[r²SCAN] In in place of Si at the interface of Y3Si5(0001) on Si(111), 1.3×10¹⁴ per cm² (remark: a nearly equal site gives another shift; the reference site may not be converged; an idealized interface; this method failed its lab check): E(impurity at interface) − E(impurity in bulk Si) = -0.97 eV, ΔE_seg (Y₃Si₅ bulk → interface) = 0.06 eV, transfer energy from bulk Si to bulk Y₃Si₅ = -1.04 eV
[r²SCAN] Sb-doped NiSi(101)/Si(111) interface (Sb on Si site), 1.95 × 10¹⁴ atoms per square centimeter (remark: an idealized interface; this method failed its lab check): E(impurity at interface) − E(impurity in bulk Si) = -0.93 eV, ΔE_seg (NiSi bulk → interface) = -1.26 eV, transfer energy from bulk Si to bulk NiSi = 0.33 eV, electron Schottky barrier height shift, doped minus undoped = 0.02 eV
[HSE06] Bi in place of Si at the interface of NiSi(010) on Si(001), 1.69×10¹⁴ per cm² (remark: an idealized interface; the same calculation in r2SCAN failed its lab check): E(impurity at interface) − E(impurity in bulk Si) = -0.94 eV, ΔE_seg (NiSi bulk → interface) = -1.59 eV, transfer energy from bulk Si to bulk NiSi = 0.65 eV, electron Schottky barrier height shift, doped minus undoped = -0.23 eV
[r²SCAN] Cl interstitial at the interface between the Ge layer and the underlying Si₀.₂₅Ge₀.₇₅(001), 1.59 × 10¹⁴ atoms per square centimeter (remark: another sort of site lies lower; the alloy is an ordered stand-in): ΔE_seg (Si₀.₂₅Ge₀.₇₅ bulk → interface) = -0.01 eV, E(impurity at interface) − E(impurity in bulk Ge) = -0.16 eV, energy to move the impurity from the Si₀.₂₅Ge₀.₇₅ interior to the germanium interior = 0.14 eV
[r²SCAN] Pt in place of Ni at the interface of NiGe(001) on Ge(001), 1.03×10¹⁴ per cm² (remark: the contact is strongly strained; an idealized interface; this method failed its lab check): ΔE_seg (NiGe bulk → interface) = -0.18 eV
[HSE06] GaP/Si(001) heterojunction with Pb replacing an interfacial Si atom, 1.69 × 10¹⁴ atoms per square centimeter: E(impurity at interface) − E(impurity in bulk Si) = -0.04 eV, change in the band offsets of GaP relative to Si = 0.12 eV
[r²SCAN] Te_Ge or Te_Si at the interface between Si and the Si₀.₇₅Ge₀.₂₅(001) substrate, 0.83 × 10¹⁴ atoms per square centimeter (remark: the alloy is an ordered stand-in): ΔE_seg (Si₀.₇₅Ge₀.₂₅ bulk → interface) = 0.01 eV, E(impurity at interface) − E(impurity in bulk Si) = -0.04 eV